Calculated properties

Zr2Mo4Ga3C3 (space group C2/c)
functional: r²SCAN
ΔE_hull: 0.0 meV/atom
cohesive energy: 5.90 eV/atom
D(EF): 0.47 per eV per atom
bare electronic specific heat coefficient γ: 13.3 mJ/(mol K²)
mass density: 7.96 g/cm3

monoclinic Zr₂Se₂S (space group C2/c)
functional: r²SCAN
ΔE_hull: 60 meV/atom
cohesive energy: 5.51 eV/atom
D(EF): 0.50 per eV per atom
bare electronic specific heat coefficient γ: 5.90 mJ/(mol K²)
mass density: 5.52 g/cm3

trigonal V₄W₃Ru₂ (space group P3̄m1)
functional: r²SCAN
ΔE_hull: 59 meV/atom
cohesive energy: 6.32 eV/atom
D(EF): 0.59 per eV per atom
bare electronic specific heat coefficient γ: 12.60 mJ/(mol K²)
mass density: 12.51 g/cm3
formation energy per atom including spin-orbit coupling: -0.181 eV/atom

monoclinic Sr₄Te₃Se (space group P2/c)
functional: r2SCAN+rVV10
phonon entropy at 50 K: 56.8 J/(mol K)
phonon entropy at 100 K: 152.0 J/(mol K)
phonon entropy at 200 K: 276.8 J/(mol K)
phonon entropy at 298 K: 353.6 J/(mol K)
phonon entropy at 600 K: 492.0 J/(mol K)
phonon entropy at 1000 K: 593.6 J/(mol K)

cubic MgZn₃O₄ (space group P4̄3m)
functional: PBEsol
isotropically averaged linear thermal expansion coefficient (TEC) at 300 K: 3.908 10⁻⁶/K
Gruneisen gamma at 300 K: 0.593
Cp(300 K): 157.28 J/(mol K)
entropy S at T = 298.15 K: 165.20 J/(mol K)

CaMnPtGe2 (space group I-4m2)
functional: r²SCAN
ΔE_hull: 0.0 meV/atom
cohesive energy: 4.45 eV/atom
D(EF): 0.31 per eV per atom
bare electronic specific heat coefficient γ: 3.65 mJ/(mol K²)
mass density: 7.86 g/cm3
formation energy per atom including spin-orbit coupling: -0.694 eV/atom

In2IrO5 (space group C2/m)
functional: PET-MAD, harmonic, at constant volume, on a structure that the potential relaxed and DFT didn't
MLIP harmonic CV(298 K): 153.6 J/(mol K)

tetragonal ZrPtAl₅ (space group P4/mmm)
functional: r²SCAN
ΔE_hull: 51 meV/atom
cohesive energy: 4.85 eV/atom
D(EF): 0.31 per eV per atom
bare electronic specific heat coefficient γ: 5.04 mJ/(mol K²)
mass density: 5.82 g/cm3
formation energy per atom including spin-orbit coupling: -0.660 eV/atom

tetragonal Ni₁₂GaSn₃ (space group P4/mmm)
functional: r²SCAN
ΔE_hull: 8 meV/atom
cohesive energy: 4.44 eV/atom
D(EF): 0.51 per eV per atom
bare electronic specific heat coefficient γ: 19.4 mJ/(mol K²)
mass density: 9.63 g/cm3
formation energy per atom including spin-orbit coupling: -0.162 eV/atom

orthorhombic Nb₃GeN (space group Cmcm)
functional: r²SCAN
ΔE_hull: 28 meV/atom
cohesive energy: 6.43 eV/atom
D(EF): 0.40 per eV per atom
bare electronic specific heat coefficient γ: 4.70 mJ/(mol K²)
mass density: 8.38 g/cm3

YRh2In (space group P4/mmm)
functional: r²SCAN
ΔE_hull: 0.0 meV/atom
cohesive energy: 5.17 eV/atom
D(EF): 0.15 per eV per atom
bare electronic specific heat coefficient γ: 1.40 mJ/(mol K²)
mass density: 9.52 g/cm3

trigonal CaMg₅P₄ (space group P3̄m1)
functional: r²SCAN
phonon entropy at 50 K: 13 J/(mol K)
phonon entropy at 100 K: 61 J/(mol K)
phonon entropy at 200 K: 170 J/(mol K)
phonon entropy at 298 K: 254 J/(mol K)
phonon entropy at 600 K: 418 J/(mol K)
phonon entropy at 1000 K: 543 J/(mol K)

SmCoGe, slab cut parallel to the (100) plane, ca. 11 Å thick
functional: PBEsol+DMFT
electronic specific-heat coefficient γ: 4.188 mJ/(mol K²)

tetragonal V₂MnB₂ (space group P4/mbm), double counting: fixed, bands: r2scan, kelvin: 600
functional: r2SCAN+DMFT at 600 K with a fixed double counting
relative DMFT spectral weight of the magnetic ions at the poorer gap edge (taken as 0 for no gap or a gap set by a wide band): 0.00 %
electronic heat capacity coefficient by DMFT: 8.5 mJ/(mol K²)

LaSiBO5 (space group P31)
functional: r2SCAN, quasi-harmonic to first order, at constant pressure, with the electrons' part, if any
CP (r²SCAN, T = 300 K): 124.8 J/(mol K)

Cu15Te8 (space group P3m1), element: Cu
functional: r2SCAN+rVV10, harmonic
ω_upper/ω_lower of the lowest phonon gap (r2SCAN, 1 if none): 1
zero-point vibrational energy (ZPVE) from the r2SCAN meta-GGA: 22.4 meV/atom
vib. entropy (298 K, r2SCAN): 959 J/(mol K)
Cu phonon band center from r2SCAN: 124 cm⁻¹
copper mean force constant ⟨F⟩ calculated with r2SCAN: 68 N/m
r2SCAN rms vibrational amplitude of Cu per Cartesian direction at 0 K: 0.0526 Å

Hg3CdTe4 (space group P-43m)
functional: r2SCAN+rVV10
phonon entropy at 50 K: 116.8 J/(mol K)
phonon entropy at 100 K: 219.2 J/(mol K)
phonon entropy at 200 K: 345.6 J/(mol K)
phonon entropy at 298 K: 422.4 J/(mol K)
phonon entropy at 600 K: 560.8 J/(mol K)
phonon entropy at 1000 K: 662.4 J/(mol K)

rhombohedral Ca₄MgTe₅ (space group R3̄m)
functional: r2SCAN+rVV10
CV,m at 50 K: 104 J/(mol K)
CV,m at 100 K: 187 J/(mol K)
CV,m at 200 K: 231 J/(mol K)
CV,m at 298 K: 241 J/(mol K)
CV,m at 600 K: 247 J/(mol K)
CV,m at 1000 K: 249 J/(mol K)

rhombohedral IrCo₂CuAl₄ (space group R3̄m)
functional: PBEsol+DMFT
electronic specific-heat coefficient γ: 16.456 mJ/(mol K²)

trigonal Yb₂In₃Ga (space group P3m1)
functional: r²SCAN
ΔE_hull: 25 meV/atom
cohesive energy: 2.92 eV/atom
D(EF): 0.30 per eV per atom
bare electronic specific heat coefficient γ: 4.20 mJ/(mol K²)
mass density: 8.51 g/cm3
formation energy per atom including spin-orbit coupling: -0.573 eV/atom

orthorhombic ZrIrSi (space group Pnma)
functional: PET-OMAD-S (machine-learned potential)
lowest optical-branch frequency at the BZ center (negative for an imaginary mode): 93.51 cm⁻¹
isotropically averaged linear thermal expansion coefficient (TEC) at 300 K: 8.041 10⁻⁶/K
Gruneisen gamma at 300 K: 1.948
Cp(300 K): 68.70 J/(mol K)
entropy S at T = 298.15 K: 88.83 J/(mol K)

monoclinic MgGa₄Al (space group C2/m)
functional: r²SCAN
ΔE_hull: 109 meV/atom
cohesive energy: 2.75 eV/atom
D(EF): 0.34 per eV per atom
bare electronic specific heat coefficient γ: 4.86 mJ/(mol K²)
mass density: 5.05 g/cm3

hexagonal Ta₂V₃Si (space group P6₃/mmc)
functional: r2SCAN, harmonic, at constant volume
constant-volume heat capacity at 298 K (r2SCAN, harmonic approximation): 136.2 J/(mol K)

rhombohedral Y₁₂ScC₇ (space group R3̄)
functional: r²SCAN
ΔE_hull: 69 meV/atom
cohesive energy: 5.71 eV/atom
D(EF): 0.43 per eV per atom
bare electronic specific heat coefficient γ: 20.2 mJ/(mol K²)
mass density: 4.58 g/cm3

tetragonal Ba₅SbI₄ (space group I4/m)
functional: a learned potential, harmonic, at constant volume, without any electrons' part, on a structure that the potential relaxed and DFT didn't
MLIP harmonic CV(298 K): 246 J/(mol K)

orthorhombic BaSrZnS₃ (space group Pnma)
functional: r2SCAN+rVV10
phonon entropy at 50 K: 22.2 J/(mol K)
phonon entropy at 100 K: 70.2 J/(mol K)
phonon entropy at 200 K: 150.0 J/(mol K)
phonon entropy at 298 K: 204.0 J/(mol K)
phonon entropy at 600 K: 304.8 J/(mol K)
phonon entropy at 1000 K: 381.0 J/(mol K)

thortveitite-type indium disilicate (In2Si2O7)
functional: PBEsol
lowest optical-branch frequency at the BZ center (negative for an imaginary mode): 106.9 cm⁻¹
isotropically averaged linear thermal expansion coefficient (TEC) at 300 K: 2.201 10⁻⁶/K
Gruneisen gamma at 300 K: 0.444
Cp(300 K): 189.5 J/(mol K)
entropy S at T = 298.15 K: 189.5 J/(mol K)

rhombohedral Fe₃CoS₆ (space group R3̄)
functional: PBEsol+DMFT
electronic specific-heat coefficient γ: 55.09 mJ/(mol K²)

tetragonal LaMo₂SiGeC (space group P4mm)
functional: PBEsol+DMFT
electronic specific-heat coefficient γ: 7.950 mJ/(mol K²)

orthorhombic Y₂NiZn₃ (space group Pmm2)
functional: PBEsol+DMFT
electronic specific-heat coefficient γ: 11.088 mJ/(mol K²)

orthorhombic Sr₃AlP₃ (space group Pnma)
functional: r2SCAN+rVV10
CV,m at 50 K: 44.8 J/(mol K)
CV,m at 100 K: 100.8 J/(mol K)
CV,m at 200 K: 147.0 J/(mol K)
CV,m at 298 K: 161.0 J/(mol K)
CV,m at 600 K: 170.8 J/(mol K)
CV,m at 1000 K: 173.6 J/(mol K)

IrB3 (space group P-6m2)
functional: r²SCAN
ΔE_hull: 132 meV/atom
cohesive energy: 6.43 eV/atom
D(EF): 0.36 per eV per atom
bare electronic specific heat coefficient γ: 3.40 mJ/(mol K²)
mass density: 10.97 g/cm3
formation energy per atom including spin-orbit coupling: 0.004 eV/atom